formula & symmetry & system & functional & remark & result & lab value \\
\hline
intermetallic Pd$_3$CuZn$_4$ & P4/mmm, #123 & - & DFT-r2SCAN & - & reflectance at 450 nm 49 %; reflectance at 550 nm 62 %; reflectance at 633 nm 73 %; reflectance at 650 nm 75 % & - \\
CaZr$_{0.25}$Rh$_{0.75}$O$_3$ & Pnma, #62 & random-alloy phase & DFT-r2SCAN & - & E$_{mix}$ 13.1 meV/atom; ΔH$_{mix}$/[x(1 − x)] 0.351 eV per shared site; spin magnetisation per atom 0.15 μB/atom; crystallographic density D$_x$ 5.35 g/cc; excess volume relative to Vegard's law 0.1 % & - \\
Y5Pd4Pt & P4/mmm & - & DFT-r2SCAN & - & rigidity modulus 35.1 GPa; E 94.4 GPa; Poisson ratio 0.35; crystallographic density D$_x$ 8.29 g/cc; B 102 GPa; universal anisotropy 0.05 & - \\
Fm-3m Cu(100) on Fm-3m NaCl(100) & - & - & r²SCAN+rVV10 & this method failed a lab check: work of separation & interfacial work of separation 0.432 J/m² & - \\
CrTi3Se6 & R-3 & - & DFT-r2SCAN & - & net magnetic moment μ 0.00 μB/atom & - \\
hexagonal iron germanide & P6/mmm, #191 & at 600 K & DFT-r2SCAN & - & 100 × F$_{cubic}$/F$_{harmonic}$ at classical thermal displacements 23; 4ph percentage of the scattering rate of heat-carrying modes 14; wave-like tunneling share of κ$_L$ in percent 7 & - \\
LaCu$_2$GaSi (lanthanum copper gallium silicide) & P4/nmm, #129 & - & DFT-r2SCAN & - & lightness in the CIE L*a*b* color space 74; a* coordinate in CIELAB color space 1; CIELAB b* 2; C*$_{ab}$ 2 & - \\
ZnMnF4 & P21/c & at 300 K & r²SCAN+U & - & grain-interior phonon thermal conductivity parallel to a at 100 nm grain size 4.4 W/m-K; intragranular κ$_{lat}$ along the b axis (grain size 100 nm) 4.1 W/m-K; intragrain lattice thermal conductivity along c for a grain size of 100 nm 4.5 W/m-K & - \\
Mn$_3$IrC (manganese iridium carbide) & Pm$\bar{3}$m, #221 & - & DFT-r2SCAN & - & net magnetic moment μ 0.00 μB/atom & - \\
CsSbH$_2$Cl$_8$ & P$\bar{1}$, #2 & - & DFT-HSE06 & - & calculated minimum direct energy gap 3.56 eV; calculated E$_{gap}$ with SO coupling 3.40 eV; calculated SOC-corrected minimum direct gap 3.55 eV & - \\
Sc$_3$PtAl$_3$Si$_2$ (scandium platinum aluminum silicide) & P$\bar{6}$2m, #189 & - & DFT-r2SCAN & - & crystallographic density D$_x$ 5.04 g/cc; E$_{compound}$ − E$_{competing}$ phases -41 meV/atom; cohesive energy per atom 5.14 eV/atom; density of states at the Fermi level 0.41 per eV per atom & - \\
intermetallic V$_{12}$RhSn$_3$ & Pmmm, #47 & - & DFT-r2SCAN & - & N(E$_F$) with SOC 0.90 per eV per atom & - \\
half-Heusler LiCdP & - & - & vdW-DF3-opt2 & - & cell volume per atom 18.7 Å3/atom & - \\
rock salt tin(II) telluride & Fm$\bar{3}$m, #225 & - & DFT-r2SCAN & - & formation energy from the elements -0.26 eV/atom & formation enthalpy = -60.67 kJ/mol \\
La$_4$Pd$_{12}$Ge (lanthanum palladium germanide) & Im$\bar{3}$m, #229 & - & DFT-r2SCAN & - & cell volume per atom 18.8 Å3/atom & - \\
CuZnSi$_2$O$_6$ & C2/c, #15 & - & DFT-r2SCAN & has imaginary modes & min. phonon freq. (imag. as negative) -36 cm⁻¹; maximum phonon wavenumber 1129 cm⁻¹; highest zone-center longitudinal optical phonon frequency 1129 cm⁻¹ & - \\